Simulation summary

crystal  space group  system  experimental value  method  result
LaSc3Se6  P21/m  -  -  HSE06  calculated smallest direct band-gap energy E_g,dir 1.05 eV
Na3CoH6  Pnma, No. 62  -  -  HSE06  calculated smallest direct band-gap energy E_g,dir 4.47 eV; calculated band gap including spin-orbit coupling 4.42 eV
PbCm2Br2  P-3m1  -  -  HSE06  calculated smallest direct band-gap energy E_g,dir 0.36 eV
C12H19N3O2  P-1  -  -  HSE06  calculated smallest direct band-gap energy E_g,dir 5.36 eV; calculated band gap including spin-orbit coupling 5.29 eV
Ag2CuUCl8  P2/m, No. 10  -  -  HSE06  calculated smallest direct band-gap energy E_g,dir 1.12 eV
C9H14O5  P2_1, No. 4  -  -  r²SCAN+rVV10  calculated smallest direct band-gap energy E_g,dir 4.56 eV
Zn3Ti2O7  Cmc21  -  -  GW (G₀W₀@r²SCAN)  calculated smallest direct band-gap energy E_g,dir 4.57 eV; QP weight at the CBM 0.73; calculated band gap including spin-orbit coupling 4.50 eV; calculated direct band gap with SOC 4.57 eV
AgUI6  P-31m  -  -  HSE06  calculated smallest direct band-gap energy E_g,dir 1.47 eV
Rb3Y2PuO6  C2/m, No. 12  -  -  HSE06  calculated smallest direct band-gap energy E_g,dir 2.47 eV
C15H15AsMoO3Si  P-1  -  -  r²SCAN+rVV10  calculated smallest direct band-gap energy E_g,dir 2.10 eV
BaSrTa2O7  Immm, No. 71  -  -  HSE06  calculated smallest direct band-gap energy E_g,dir 4.21 eV; calculated band gap including spin-orbit coupling 3.74 eV; calculated direct band gap with SOC 4.16 eV
B1 LiBr  -  based on the r2SCAN crystal structure  band gap 7.9 eV  QSGW with the vertex  calculated smallest direct band-gap energy E_g,dir 7.89 eV
WTe3  P2_1/c, No. 14  -  -  HSE06  calculated smallest direct band-gap energy E_g,dir 0.21 eV; calculated band gap including spin-orbit coupling 0.22 eV; calculated direct band gap with SOC 0.22 eV
MgWO3(TeO3)  R3, No. 146  -  -  HSE06  calculated smallest direct band-gap energy E_g,dir 4.90 eV; calculated band gap including spin-orbit coupling 4.34 eV; calculated direct band gap with SOC 4.69 eV
NaLiCuPO4  P6_2, No. 171  -  -  HSE06  calculated smallest direct band-gap energy E_g,dir 4.55 eV; crystallographic density D_x 2.97 g/cm³; E_compound − E_competing phases 120 meV per atom
Na2MgNb4O8  P2/m  -  -  HSE06  calculated smallest direct band-gap energy E_g,dir 2.34 eV; crystallographic density D_x 5.79 g/cm³; E_compound − E_competing phases 8 meV per atom